DFT results

Ba₂Al₇Sn (P4̄m2) by r²SCAN -> energy above the convex hull 29 meV per atom, energy of cohesion 3.53 eV per atom, total density of states (TDOS) at E_F 0.22 per eV per atom, bare Sommerfeld coefficient 5.3 mJ/(mol K²), crystal density 3.93 g/cm3, formation energy E_f calculated with spin–orbit coupling (SOC) -0.286 eV per atom
TiVW₂ (F4̄3m) by r²SCAN -> energy above the convex hull 28 meV per atom, energy of cohesion 6.37 eV per atom, total density of states (TDOS) at E_F 0.75 per eV per atom, bare Sommerfeld coefficient 7.12 mJ/(mol K²), crystal density 12.52 g/cm3, formation energy E_f calculated with spin–orbit coupling (SOC) -0.031 eV per atom
PrCuSn (P6₃/mmc) by r²SCAN (remark: 4f levels left out) -> energy above the convex hull 0.0 meV per atom, total density of states (TDOS) at E_F 0.25 per eV per atom, bare Sommerfeld coefficient 1.74 mJ/(mol K²), crystal density 7.40 g/cm3, formation energy E_f calculated with spin–orbit coupling (SOC) -0.638 eV per atom
La₆AgAu₅ (Immm) by r²SCAN -> energy above the convex hull 50 meV per atom, energy of cohesion 4.38 eV per atom, total density of states (TDOS) at E_F 0.79 per eV per atom, bare Sommerfeld coefficient 22.3 mJ/(mol K²), crystal density 9.88 g/cm3, formation energy E_f calculated with spin–orbit coupling (SOC) -0.761 eV per atom
SrNb₆Sn₆ (P6/mmm) by r²SCAN -> energy above the convex hull 29 meV per atom, energy of cohesion 4.87 eV per atom, total density of states (TDOS) at E_F 0.45 per eV per atom, bare Sommerfeld coefficient 13.7 mJ/(mol K²), crystal density 7.90 g/cm3, formation energy E_f calculated with spin–orbit coupling (SOC) -0.261 eV per atom
NpMn₂Ge₂ (I4/mmm) by r²SCAN -> energy above the convex hull 0.0 meV per atom, energy of cohesion 4.23 eV per atom, total density of states (TDOS) at E_F 0.30 per eV per atom, bare Sommerfeld coefficient 3.50 mJ/(mol K²), crystal density 8.85 g/cm3, formation energy E_f calculated with spin–orbit coupling (SOC) -0.485 eV per atom
VMo4 (C2/m) by r²SCAN -> energy above the convex hull 11 meV per atom, energy of cohesion 5.52 eV per atom, total density of states (TDOS) at E_F 0.50 per eV per atom, bare Sommerfeld coefficient 5.90 mJ/(mol K²), crystal density 9.53 g/cm3
Ag7Al3 (Pm) by r²SCAN -> energy above the convex hull 39 meV per atom, energy of cohesion 3.11 eV per atom, total density of states (TDOS) at E_F 0.25 per eV per atom, bare Sommerfeld coefficient 5.9 mJ/(mol K²), crystal density 8.35 g/cm3
LaRu₂Ge₂B (P4/mmm) by r²SCAN -> energy above the convex hull 69 meV per atom, energy of cohesion 5.68 eV per atom, total density of states (TDOS) at E_F 0.43 per eV per atom, bare Sommerfeld coefficient 6.06 mJ/(mol K²), crystal density 8.40 g/cm3
Co3FeSe4 (Cm) by r²SCAN -> energy above the convex hull 39 meV per atom, energy of cohesion 3.92 eV per atom, total density of states (TDOS) at E_F 0.09 per eV per atom, bare Sommerfeld coefficient 1.76 mJ/(mol K²), crystal density 5.41 g/cm3
DyWC2 (Pnma) by r²SCAN (remark: 4f levels left out) -> energy above the convex hull 1 meV per atom, total density of states (TDOS) at E_F 0.28 per eV per atom, bare Sommerfeld coefficient 2.60 mJ/(mol K²), crystal density 11.86 g/cm3, formation energy E_f calculated with spin–orbit coupling (SOC) -0.392 eV per atom
LaIn₃Te₄ (R3̄m) by r2SCAN+rVV10 -> energy above the convex hull 118 meV per atom, energy of cohesion 3.54 eV per atom, total density of states (TDOS) at E_F 0.20 per eV per atom, bare Sommerfeld coefficient 3.76 mJ/(mol K²), crystal density 6.25 g/cm3, formation energy E_f calculated with spin–orbit coupling (SOC) -0.760 eV per atom